First-principles data

Crystal	Symmetry	Case	Theory	Remark	Result
YCo₂RhSi₂	Imma	-	DFT (r2SCAN)	-	shear modulus of elasticity 113 GPa; tensile modulus 282 GPa; negative ratio of transverse to axial strain 0.25; ρ_calc 7.19 g/cm³; bulk modulus −V(∂P/∂V) 186 GPa; A^U 0.07
BaO₂	C2/c	-	DFT (r2SCAN)	-	closest O–O contact distance 1.46 Å; distance between the nearest barium and oxygen atoms 2.57 Å
BiMg₂VO₆(221) surface	Cmcm	terminated by half a plane of O over half a plane of O and O	DFT (r2SCAN)	-	E_surf 0.8 J/m2
a-In₀.₄₃Ge₀.₂₂Sn₀.₁₉Si₀.₁₆O₁.₇₈	-	-	r²SCAN+rVV10	a learned potential made the glass; this method failed its lab check; its conductivities tend to be low	thermal conductivity at 600 K from Allen-Feldman theory 0.739 W m⁻¹ K⁻¹
Ba₃CaAl₈	R3m	-	DFT (r2SCAN)	-	CIELAB lightness L* 81; color coordinate a* 1; CIELAB b* 1; colour coordinate C* (CIELAB) 2
TaMn2Ga	P4/mmm	+1.2% biaxial strain in the (001) plane	DFT (PBEsol)	-	V/N 13 Å³/atom
YbRu	Pm3̄m	-	DFT (r2SCAN)	-	magnitude of the spin contribution to the ytterbium magnetic moment in the presence of SOC 0.53 Bohr magnetons
Ba₂BiScS₅	Cmc2₁	-	r²SCAN+rVV10	-	Sc quadrupolar coupling magnitude 13.2 MHz; Sc NQR frequency ν_NQR (highest line) 2.53 MHz
P4/nmm PbBrF(001) on P63/m Si3N4(10-10)	-	-	r²SCAN+rVV10 with HSE06 band edges	-	valence band offset ΔE_v (positive if lower in Si₃N₄) -1.32 eV
CrSnGeO6	P42nm	-	r²SCAN+U	-	Cr magnetic moment 1.78 Bohr magnetons
Cu₂CrSe₄	P4̄2m	-	r²SCAN+rVV10	-	bulk-to-shear modulus ratio 1.87; longitudinal speed of sound 3.10 km s⁻¹; sound velocity v_T (shear mode) 1.73 km s⁻¹; average acoustic velocity 1.93 km s⁻¹; θ_D 204 K; minimum lattice thermal conductivity 0.46 W m⁻¹ K⁻¹
CaYIrRh3	R3m	+3.6% shear strain between [0001] and [1-100]	HSEsol	-	calculated E_gap 0.0 eV